Simulation summary

MoVTaO6 (P-31c) by DFT-HSE06 => sizes of the largest moments within atomic spheres (V) 1.52 μB, sizes of the largest moments within atomic spheres (Mo) 1.20 μB
Al2TiI2Br6 (C2/m) by DFT-HSE06 => sizes of the largest moments within atomic spheres (Ti) 1.62 μB
CrZnKCl6 (P-31c) by DFT-HSE06 => sizes of the largest moments within atomic spheres (Cr) 2.77 μB
NiIrTeO6 (P-31c) by DFT-HSE06 => sizes of the largest moments within atomic spheres (Ni) 1.75 μB, sizes of the largest moments within atomic spheres (Ir) 0.51 μB
Ag2CoF4 (Pbca) by DFT-HSE06 => sizes of the largest moments within atomic spheres (Co) 2.64 μB
VAgTl2Cl6 (C2/m) by DFT-HSE06 => sizes of the largest moments within atomic spheres (V) 1.75 μB
ZnPdGaO4 (C2/m) by DFT-HSE06 => sizes of the largest moments within atomic spheres (Pd) 0.56 μB, sizes of the largest moments within atomic spheres (O) 0.27 μB
MgGe2VO6 (P21/c) by DFT-HSE06 => sizes of the largest moments within atomic spheres (V) 2.20 μB